Computed values

According to r2SCAN + SOC, hole carriers in Dy1 Na1 S2 (space group R-3m) has a highest power factor over relaxation time (300 K) of 14 ×10¹⁰ W/(m K² s), a highest power factor over relaxation time (600 K) of 39 ×10¹⁰ W/(m K² s) and a highest power factor over relaxation time (900 K) of 60 ×10¹⁰ W/(m K² s).
According to r2SCAN + SOC, hole carriers in sperrylite (platinum diarsenide) (remark: The undoped crystal's own electrons and holes change the coefficient by 10 μV/K or more up to 10¹⁹ per cm³ at 600 K and up to 10¹⁹ at 900 K, and the second set's often at heavier doping and lower temperature too. Those values hang on the gap, and on giving electrons and holes the same relaxation time. r2SCAN usually makes a gap too narrow. HSE06 gives these bands a gap of 0.64 eV) has a highest power factor over relaxation time (300 K) of 27 ×10¹⁰ W/(m K² s), a highest power factor over relaxation time (600 K) of 74 ×10¹⁰ W/(m K² s) and a highest power factor over relaxation time (900 K) of 120 ×10¹⁰ W/(m K² s).